Calculated properties

## orthorhombic Sc2SbS [Pnma, orthorhombic]
PBEsol results
conventional cell volume (Z = 4): 341.3 Å³
volume per atom: 21.33 Å³

## tetragonal PbLi2GeS4 [I-42m, tetragonal]
r2SCANh results
conventional cell volume (Z = 2): 333.1 Å³
volume per atom: 20.82 Å³

## TaNb2Si3C6 [P3m1]
PET-MAD-S 1.6 (machine-learned potential) results
conventional cell volume (Z = 1): 147.1 Å³

## hexagonal-diamond Ge
GFN1-xTB (tight binding) results
conventional cell volume (4 atoms): 97.39 Å³

## monoclinic AlGaBAs3 [Cm, monoclinic]
PET-OMAD-S (machine-learned potential) results
conventional cell volume: 232.7 Å³
number of atoms in the cell: 12

## MoBe4C3 [P63/mmc]
r2SCAN results
conventional cell volume (16 atoms): 120.8 Å³
volume per atom: 7.550 Å³

## PtAlSe4 [P2/m]
r2SCAN+rVV10 results
conventional cell volume (Z = 1): 130.4 Å³
volume per atom: 21.74 Å³

## orthorhombic CoLaO3 [Pnma, orthorhombic]
PBEsol results
conventional cell volume (Z = 4): 216.8 Å³

## rhombohedral ScInO3 [R3, rhombohedral]
PBEsol results
conventional cell volume (hexagonal axes, 30 atoms): 386.3 Å³
volume per atom: 12.88 Å³

## tetragonal Rh7Sc4Si6 [I4/mmm, tetragonal]
r2SCAN results
conventional cell volume: 539.2 Å³
number of formula units Z: 2
volume per atom: 15.86 Å³

## orthorhombic PdLa [Cmcm, orthorhombic]
PBE results
conventional cell volume (8 atoms): 206.5 Å³

## orthorhombic IrTi3N [Imma, orthorhombic]
PBEsol results
conventional cell volume (Z = 4): 265.8 Å³

## antifluorite PbMg2
r2SCAN+D3 results
conventional cell volume (12 atoms): 311.9 Å³

## trigonal PtF3 [P321, trigonal]
mBEEF results
conventional cell volume (Z = 3): 193.1 Å³

## alpha-MoB2 [P6/mmm]
PBEsol results
conventional cell volume: 25.87 Å³
number of formula units Z: 1

## rhombohedral Sc3BiO6 [R-3, rhombohedral]
rSCAN results
conventional cell volume (hexagonal axes): 411.3 Å³
number of atoms in the cell: 30

## hexagonal SrBaO2 [P63/mmc, hexagonal]
HSE06 results
conventional cell volume: 149.6 Å³
number of formula units Z: 2

## CaLa2Ag6 [P6/mmm]
r2SCAN results
conventional cell volume: 220.2 Å³
number of formula units Z: 1

## monoclinic CaLa4Pb2GeBi [C2/m, monoclinic]
r2SCAN results
conventional cell volume: 1186 Å³
number of formula units Z: 4
volume per atom: 32.94 Å³

## tetragonal Ta4SeS [P4mm, tetragonal]
r2SCAN+D4 results
conventional cell volume: 108.5 Å³
number of formula units Z: 1
volume per atom: 18.08 Å³

## WTiS2Se2 [P-6m2]
rev-vdW-DF2 results
conventional cell volume (Z = 1): 118.2 Å³

## monoclinic Bi2Au2K3Cs [Pm, monoclinic]
mBEEF results
conventional cell volume (8 atoms): 314.9 Å³
volume per atom: 39.37 Å³

## orthorhombic Sc2Se3 [Fddd, orthorhombic]
r2SCAN results
conventional cell volume (80 atoms): 1940 Å³
volume per atom: 24.25 Å³

## monoclinic In3Ag8 [P21/m, monoclinic]
r2SCAN results
conventional cell volume (Z = 2): 407.2 Å³
volume per atom: 18.51 Å³

## MnCo3 [Pm-3m]
PET-OMat-S (machine-learned potential) results
conventional cell volume (Z = 1): 41.36 Å³

## cubic PtLaSr2O6 [Fm-3m, cubic]
r2SCAN results
conventional cell volume (Z = 4): 611.2 Å³
volume per atom: 15.28 Å³

## triclinic C20H17ClN2O4 [P1, triclinic]
rVV10 results
conventional cell volume: 425.1 Å³
number of formula units Z: 1

## NbAgCo3Ni [R3m]
PBEsol results
conventional cell volume (hexagonal axes): 219.9 Å³
number of formula units Z: 3
volume per atom: 12.21 Å³

## tetragonal Ti3Si [P42/n, tetragonal]
r2SCAN results
conventional cell volume (32 atoms): 523.8 Å³

## hexagonal NiRu5 [P-6m2, hexagonal]
HSEsol results
conventional cell volume: 75.52 Å³
number of formula units Z: 1

## rhombohedral BiScO2 [R-3m, rhombohedral]
PBEsol results
conventional cell volume (hexagonal axes, 12 atoms): 189.1 Å³

## monoclinic BeCd2MgSe4 [Pm, monoclinic]
r2SCAN results
conventional cell volume (Z = 1): 200.2 Å³